## barium aluminum oxide (Ba3Al4O9) (P-1, no. 2), temperature: 300
r²SCAN results
maximum over directions of the r2SCAN lattice thermal conductivity (LTC) at room temperature: 3.01 W/(m K)
direction-averaged phonon thermal conductivity of the isotopically pure crystal at room temperature from the Boltzmann transport equation with r2SCAN: 2.62 W/(m K)
four-phonon scattering fraction for heat-carrying modes at room temperature from the Boltzmann transport equation with r2SCAN: 9.4 %
mean free path above which phonons carry half of the heat at room temperature (Boltzmann transport, r²SCAN): 45.8 nm
κ_lat along the a axis at room temperature from the phonon Boltzmann equation in r2SCAN: 2.32 W/(m K)
b-axis lattice thermal conductivity at room temperature from the Boltzmann transport equation with r2SCAN: 2.60 W/(m K)